Computed values

With r²SCAN+rVV10, we obtain for GeNb₇S₁₆ (P-1) a cell volume of 960.0 Å³ and a number of formula units Z of 2. With r2SCAN, we obtain for SrCa₂RhO₅ (Immm) a conventional cell volume (Z = 2) of 239.2 Å³. With HSE06, we obtain for KYBe2F8 (I-4m2) a unit-cell volume (24 atoms) of 309.1 Å³. Calculations on Li₃PO₂S₂ (Pbca) with r²SCAN+rVV10 yield a cell volume of 874.2 Å³ and a number of formula units Z of 8. With PBEsol, we obtain for Sr₂TiBiSe₆ (R-3) a unit cell volume (hexagonal axes, Z = 3) of 818.0 Å³. With r²SCAN+rVV10, we obtain for ordered MgTe₀.₇₅Se₀.₂₅ (Pmn2₁) a unit cell volume of 502.7 Å³ and a number of atoms in the cell of 16. Calculations on ordered Hf₀.₅Zr₀.₅Pt (P4mm) with PET-OMat-S (machine-learned potential) yield a volume of the unit cell (4 atoms) of 76.97 Å³. With PBEsol, we obtain for Hf₂Zr₃Ti₃N₈ (P2/m) a cell volume V of 172.9 Å³ and a number of atoms in the cell of 16. With r2SCAN, we obtain for ZrTa₂Ga₂ (P4/mbm) a unit cell volume (10 atoms) of 174.3 Å³. With PBEsol, we obtain for SrGeN₂ (I-42d) a unit cell volume (16 atoms) of 227.1 Å³. With r2SCAN, we obtain for LiDyTi₂O₆ (R3) a volume of the unit cell (hexagonal axes, 30 atoms) of 326.7 Å³. Calculations on La3Ti3Al2C2 (P4mm) with PBE yield a volume of the conventional unit cell of 204.0 Å³, a number of atoms in the cell of 10 and a volume per atom of 20.40 Å³. With r2SCAN, we obtain for SrSnS2 (Pmn21) a cell volume of 213.4 Å³, a number of formula units Z of 2 and a volume per atom of 26.67 Å³. Calculations on orthorhombic W₂C with PBEsol yield a volume of the conventional unit cell (Z = 4) of 147.7 Å³. With PET-OMat-S (machine-learned potential), we obtain for Cs2PtI6 (Fm-3m) a conventional cell volume of 1630 Å³ and a number of atoms in the cell of 36. With Stillinger-Weber (force field), we obtain for Cd₂Hg₂Se₂STe (Pm) a conventional cell volume of 227.7 Å³ and a number of atoms in the cell of 8. Calculations on TiNiSi (F-43m) with PET-MAD-S 1.6 (machine-learned potential) yield a unit cell volume (12 atoms) of 169.4 Å³ and a volume per atom of 14.12 Å³. Calculations on WCr₃N₄ (P-6m2) with PBEsol (remark: doubtful) yield a volume of the unit cell (8 atoms) of 68.09 Å³. Calculations on BaRh₃Pb₂ (P6/mmm) with HSE06 yield a unit cell volume (6 atoms) of 132.3 Å³. With r²SCAN+SOC, we obtain for MgScRhPd (F-43m) a volume of the unit cell (Z = 4) of 257.9 Å³. Calculations on LiSb2 (Pa-3) with PBE yield a cell volume (Z = 4) of 291.1 Å³. Calculations on HgZn2Te3 (Cc) with r²SCAN+rVV10 yield a unit cell volume of 722.2 Å³ and a number of atoms in the cell of 24. With HSE06, we obtain for Sr2GaTaO6 (I4/m) a cell volume of 244.8 Å³ and a number of atoms in the cell of 20. With HSE06, we obtain for beta-PtO2 (Pnnm) a unit cell volume (6 atoms) of 63.36 Å³. With HISS, we obtain for K₂BaMoWO₈ (R3m) a cell volume V (hexagonal axes, 39 atoms) of 679.3 Å³ and a volume per atom of 17.42 Å³. With PBEsol, we obtain for Hf₄CN (I-4m2) a unit cell volume (Z = 2) of 189.5 Å³ and a volume per atom of 15.79 Å³. With r2SCAN, we obtain for wurtzite BN a unit-cell volume of 23.65 Å³ and a number of atoms in the cell of 4. Calculations on CoBiO₃ (Pm-3m) with PBEsol (remark: doubtful) yield a unit cell volume of 53.58 Å³, a number of formula units Z of 1 and a volume per atom of 10.72 Å³. With PBEsol, we obtain for BaPdInSn (R3m) a unit cell volume (hexagonal axes) of 341.1 Å³ and a number of formula units Z of 3. With r2SCAN, we obtain for TiNb₇Ga₂₄ (P4/mmm) a volume of the conventional unit cell (32 atoms) of 500.2 Å³ and a volume per atom of 15.63 Å³. With r2SCAN, we obtain for LiZr₃ (P6₃/mmc) a cell volume of 170.7 Å³, a number of formula units Z of 2 and a volume per atom of 21.34 Å³. Calculations on Mg2HfSiO6 (R3) with PBE yield a unit cell volume (hexagonal axes) of 306.8 Å³ and a number of atoms in the cell of 30.